Simulation summary

1. dicalcium diarsenate (Ca2As2O7) (P-1): r2SCAN shifted to the HSE06 gap refractive index at 589 nm (at 44° from a) 1.75, refractive index at 589 nm (at 37° from c) 1.77, refractive index at 589 nm (at 46° from a) 1.79
2. SrCl2F8 (I422): r2SCAN shifted to the HSE06 gap refractive index at 589 nm (across c) 1.61, refractive index at 589 nm (along c) 1.83
3. Ba2ZnSi2S7 (C2/c): r2SCAN+rVV10 shifted to the HSE06 gap refractive index at 589 nm (at 34° from a) 2.21, refractive index at 589 nm (at 11° from c) 2.23, refractive index at 589 nm (along b) 2.24
4. Rb2Li2SiO4 (P-1): r2SCAN shifted to the HSE06 gap refractive index at 589 nm (at 38° from b) 1.61, refractive index at 589 nm (at 19° from a) 1.63, refractive index at 589 nm (at 27° from c) 1.63
5. TlCrMo2O8 (Pnma): r2SCAN+U shifted to the HSE06 gap refractive index at 589 nm (along a) 2.12, refractive index at 589 nm (along b) 2.12, refractive index at 589 nm (along c) 2.14
6. hafnium(IV) chloride (HfCl4) (C2/c): r2SCAN+rVV10 shifted to the HSE06 gap refractive index at 589 nm (nearly perpendicular to the ab plane) 1.87, refractive index at 589 nm (along b) 1.90, refractive index at 589 nm (at 6° from a) 1.96
7. MoH5C9O3F3 (P1): r2SCAN+rVV10 shifted to the HSE06 gap refractive index at 589 nm (at 49° from b) 1.80, refractive index at 589 nm (at 32° from c) 1.92, refractive index at 589 nm (at 33° from a) 1.99
8. C13H17ClN4O4 (P21): r2SCAN+rVV10 shifted to the HSE06 gap refractive index at 589 nm (at 41° from a) 1.58, refractive index at 589 nm (along b) 1.79, refractive index at 589 nm (at 48° from c) 1.86
9. C7H5N4Tl (C2/c): r2SCAN+rVV10 shifted to the HSE06 gap refractive index at 589 nm (along b) 1.76, refractive index at 589 nm (at 30° from c) 2.05, refractive index at 589 nm (at 22° from a) 2.13
10. K2HBr (Pnma): r2SCAN+rVV10 shifted to the HSE06 gap refractive index at 589 nm (along a) 1.63, refractive index at 589 nm (along b) 1.63, refractive index at 589 nm (along c) 1.62
11. lead bromide chloride (PbBrCl) (Pnma): r2SCAN+rVV10 shifted to the HSE06 gap refractive index at 589 nm (along a) 2.42, refractive index at 589 nm (along b) 2.44, refractive index at 589 nm (along c) 2.40
12. Sr3InAs3 (Pnma): r2SCAN+rVV10 shifted to the HSE06 gap refractive index at 589 nm (along a) 3.46, refractive index at 589 nm (along b) 3.27, refractive index at 589 nm (along c) 3.49
13. K2Na3TlCl6 (C2/m): r2SCAN+rVV10 shifted to the HSE06 gap refractive index at 589 nm (along b) 1.71, refractive index at 589 nm (at 52° from c) 1.72, refractive index at 589 nm (at 37° from a) 1.73
14. C12H32Se2Si4 (P-1): r2SCAN+rVV10 shifted to the HSE06 gap refractive index at 589 nm (at 23° from b) 1.70, refractive index at 589 nm (at 25° from a) 1.71, refractive index at 589 nm (at 38° from c) 1.78
15. CsRb2KV2O7 (C2/m): r2SCAN shifted to the HSE06 gap refractive index at 589 nm (at 43° from c) 1.73, refractive index at 589 nm (along b) 1.82, refractive index at 589 nm (at 30° from a) 1.83
16. C34H26O4 (P-1): r2SCAN+rVV10 shifted to the HSE06 gap refractive index at 589 nm (at 46° from a) 1.88, refractive index at 589 nm (at 42° from b) 1.71, refractive index at 589 nm (at 28° from c) 2.04